Calculated properties

[r2SCAN] α-MoB2: cell volume (3 atoms) = 26.27 Å³
[PBEsol] tetragonal ZrSrO3 (I4/mcm, no. 140): cell volume (Z = 4) = 274.9 Å³, volume per atom = 13.74 Å³
[vdW-DF-C09] MgO10 (P4/mmm, no. 123): cell volume = 116.2 Å³, number of formula units Z = 1
[MACE-MPA-0 (machine-learned potential)] Sn2Hg (Fm-3m, no. 225): cell volume = 357.8 Å³, number of atoms in the cell = 12, volume per atom = 29.82 Å³
[r2SCAN] gamma-FeTiH2 (Cmmm, no. 65): cell volume (Z = 4) = 122.7 Å³
[PBEsol] Sr2Mn2OS2F2 (I4/mmm): cell volume = 290.4 Å³, number of atoms in the cell = 18
[r2SCAN] ReCr3B2 (Fmm2, no. 42): cell volume = 239.8 Å³, number of formula units Z = 4
[r2SCAN] GaAuBa4 (C2/c, no. 15): cell volume (Z = 4) = 1046 Å³, volume per atom = 43.58 Å³
[PET-OMAD-S (machine-learned potential)] AlIn2Sb3 (I-4m2, no. 119): cell volume = 391.4 Å³, number of formula units Z = 2, volume per atom = 32.62 Å³
[r2SCAN+rVV10] Bi2MgCa2 (Cmc21, no. 36): cell volume = 620.0 Å³, number of formula units Z = 4
[PBE] Ru8Ta5Ti3 (Pm-3m, no. 221): cell volume (16 atoms) = 247.7 Å³
[r2SCAN+D3(BJ)] Ca4AsSeSCl (I-4m2): cell volume (Z = 2) = 394.9 Å³
[r2SCAN+rVV10] C14H20O2S (P1): cell volume (Z = 2) = 660.8 Å³
[PBEsol] collapsed tetragonal Fe2CaAs2: cell volume = 157.4 Å³, number of atoms in the cell = 10
[r2SCAN] Ga3Mg2Lu3Li (Amm2, no. 38): cell volume (18 atoms) = 372.1 Å³
[r2SCAN+rVV10] C18H24I2 (P-1): cell volume (44 atoms) = 374.9 Å³
[PET-OMat-S (machine-learned potential)] Ti2NiRu (P4/mmm, no. 123): cell volume (4 atoms) = 56.46 Å³, volume per atom = 14.11 Å³
[PET-OMat-S (machine-learned potential)] Co7Al2 (P-3m1): cell volume (9 atoms) = 102.2 Å³, volume per atom = 11.35 Å³
[SevenNet-l3i5+D3(BJ) (machine-learned potential)] HgZnSeTe (R3m): cell volume (hexagonal axes) = 344.5 Å³, number of formula units Z = 3
[HSE06] Ti2FeMnO6 (R3, no. 146): cell volume (hexagonal axes, 30 atoms) = 316.2 Å³
[r2SCANh] Si3C3H4 (Imm2, no. 44): cell volume = 651.6 Å³, number of atoms in the cell = 60, volume per atom = 10.86 Å³
[r2SCAN+rVV10] Mo2ThInN5 (P3, no. 143): cell volume (Z = 7) = 791.3 Å³, volume per atom = 12.56 Å³
[PET-OMAD-S (machine-learned potential)] Al3Pt2 (P-3m1, no. 164): cell volume = 79.30 Å³, number of formula units Z = 1
[r2SCAN] WTa2C3 (P-3m1, no. 164): cell volume (Z = 1) = 65.10 Å³
[r2SCAN] CdK2Cs2As2 (R-3m, no. 166): cell volume (hexagonal axes) = 918.9 Å³, number of formula units Z = 3
[PBE] Ag3Sr (Pm-3m, no. 221): cell volume = 95.57 Å³, number of atoms in the cell = 4, volume per atom = 23.89 Å³
[r2SCAN] V3GeC (Cmcm, no. 63): cell volume = 237.8 Å³, number of formula units Z = 4
[HSE06] Zr3Rh2NiGa3 (P-62m): cell volume = 147.3 Å³, number of atoms in the cell = 9, volume per atom = 16.36 Å³
[r2SCAN] CsCl-type PtSc: cell volume = 35.63 Å³, number of formula units Z = 1
[PBEsol] Ti2SiGe (Pmma, no. 51): cell volume = 135.5 Å³, number of atoms in the cell = 8
[r2SCAN] RhTi2Si2 (C2/m, no. 12): cell volume = 295.8 Å³, number of atoms in the cell = 20
[r2SCAN] SrZnC2N4 (Cmcm, no. 63): cell volume = 457.9 Å³, number of formula units Z = 4